First-principles data

Crystal; Space group; Method; Remark; Result
PbNb3S6; P63/mcm; HSE06 + spin-orbit coupling; -; "equilibrium electron-hole pair density of the undoped crystal at 300 K 2.8e+21 per cm³; equilibrium electron-hole pair density of the undoped crystal at 600 K 2.8e+21 per cm³; equilibrium electron-hole pair density of the undoped crystal at 900 K 2.8e+21 per cm³"
CdAlSbSe; R3m; r2SCAN + spin-orbit coupling; The undoped crystal's own electrons and holes change the coefficient by 10 μV/K or more up to 10¹⁸ per cm³ at 900 K, and the second set's often at heavier doping and lower temperature too. Those values hang on the gap, and on giving electrons and holes the same relaxation time. r2SCAN usually makes a gap too narrow. HSE06 gives these bands a gap of 1.06 eV; "equilibrium electron-hole pair density of the undoped crystal at 600 K 6.9e+15 per cm³; equilibrium electron-hole pair density of the undoped crystal at 900 K 1.6e+17 per cm³"
Pb3SnTe4; P4/mmm; r2SCAN + spin-orbit coupling; The undoped crystal's own electrons and holes change the coefficient by 10 μV/K or more up to 10¹⁹ per cm³ at 300 K, up to 10¹⁹ at 600 K and up to 10²⁰ at 900 K, and the second set's often at heavier doping and lower temperature too. Those values, of which some even have their sign reversed, hang on the gap, and on giving electrons and holes the same relaxation time. r2SCAN usually makes a gap too narrow. HSE06 gives these bands a gap of 0.06 eV; "equilibrium electron-hole pair density of the undoped crystal at 300 K 2e+18 per cm³; equilibrium electron-hole pair density of the undoped crystal at 600 K 8.9e+18 per cm³; equilibrium electron-hole pair density of the undoped crystal at 900 K 2.5e+19 per cm³"
Ag2HgSnSe2S2; C2; HSE06 + spin-orbit coupling; -; "equilibrium electron-hole pair density of the undoped crystal at 600 K 1.3e+16 per cm³; equilibrium electron-hole pair density of the undoped crystal at 900 K 3.1e+17 per cm³"
cubic titanium disulfide; Fd-3m; HSE06 + spin-orbit coupling; -; "equilibrium electron-hole pair density of the undoped crystal at 600 K 3.6e+18 per cm³; equilibrium electron-hole pair density of the undoped crystal at 900 K 1.6e+19 per cm³"
BiIn3S4; Cc; HSE06 + spin-orbit coupling; -; "equilibrium electron-hole pair density of the undoped crystal at 600 K 2e+15 per cm³; equilibrium electron-hole pair density of the undoped crystal at 900 K 1.3e+17 per cm³"
CaBi2O6; P42/mnm; HSE06 + spin-orbit coupling; -; "equilibrium electron-hole pair density of the undoped crystal at 600 K 3.7e+15 per cm³; equilibrium electron-hole pair density of the undoped crystal at 900 K 1.8e+17 per cm³"
B2AsP; I-42d; r2SCAN + spin-orbit coupling; -; "equilibrium electron-hole pair density of the undoped crystal at 600 K 1.4e+14 per cm³; equilibrium electron-hole pair density of the undoped crystal at 900 K 2.2e+16 per cm³"
InAlSe2; I4/mcm; r2SCAN + spin-orbit coupling; The undoped crystal's own electrons and holes change the coefficient by 10 μV/K or more up to 10²¹ per cm³ at 300 K, up to 10²¹ at 600 K and up to 10²¹ at 900 K, and the second set's often at heavier doping and lower temperature too. Those values, of which some even have their sign reversed, hang on the overlap, and on giving electrons and holes the same relaxation time. r2SCAN can close a real gap. HSE06 gives these bands no gap; "equilibrium electron-hole pair density of the undoped crystal at 300 K 1.6e+20 per cm³; equilibrium electron-hole pair density of the undoped crystal at 600 K 1.7e+20 per cm³; equilibrium electron-hole pair density of the undoped crystal at 900 K 1.9e+20 per cm³"
PdSiSe3; C2/m; HSE06 + spin-orbit coupling; -; equilibrium electron-hole pair density of the undoped crystal at 900 K 2.4e+15 per cm³
silver indium selenide; Pna21; HSE06 + spin-orbit coupling; -; "equilibrium electron-hole pair density of the undoped crystal at 600 K 8.8e+14 per cm³; equilibrium electron-hole pair density of the undoped crystal at 900 K 4.6e+16 per cm³"